MgCu4Sn-type LaMgNi$_4$ by r2SCAN with spin–orbit coupling => orbital moments (spins along a, Ni) 0.018 μB
Zr3FeIr2 (Cmmm) by r2SCAN with spin–orbit coupling => orbital moments (spins along c, Fe) 0.034 μB
tetragonal NiRh$_9$Pt$_2$ (P4/mmm) by r2SCAN with spin–orbit coupling => orbital moments (spins along a, Ni) 0.046 μB
tetragonal Ta$_3$MoFe$_2$ (P4/mmm) by r2SCAN with spin–orbit coupling => orbital moments (spins along c, Fe) 0.052 μB, orbital moments (spins along a, Fe) 0.035 μB